r²SCAN+rVV10 with HSE06 band edges run on I-43d Bi4Si3O12(110)/F-43m SiC(110) finished: valence offset (film less substrate) = -2.12 eV